Calculated properties

* InCu3O2 (R-3m): MACE-MPA-0 (machine-learned potential) unit cell volume (hexagonal axes, Z = 3) 287.7 Å³, volume per atom 15.98 Å³
* tetragonal B2CoNiSc (I-4m2): HSE06 hybrid DFT unit cell volume 99.72 Å³, number of atoms in the cell 10
* tetragonal CuNb (P4/mmm): PET-OMat-S (machine-learned potential) volume of the conventional unit cell 30.34 Å³, number of formula units Z 1, volume per atom 15.17 Å³
* tetragonal CoNb2Rh (P4/mmm): r2SCAN meta-GGA volume of the conventional unit cell 60.20 Å³, number of formula units Z 1
* TmHfN2 (P63/mmc): r2SCAN meta-GGA cell volume (Z = 2) 99.76 Å³, volume per atom 12.47 Å³
* tetragonal Au3SbY4 (I4/mmm): DFT (PBEsol) unit cell volume (16 atoms) 372.0 Å³, volume per atom 23.25 Å³
* tetragonal MoSi2Ti (P4/nmm): r2SCAN meta-GGA volume of the conventional unit cell 114.7 Å³, number of formula units Z 2, volume per atom 14.34 Å³
* barite-type BeF4Sr: r2SCAN meta-GGA conventional cell volume 290.4 Å³, number of formula units Z 4, volume per atom 12.10 Å³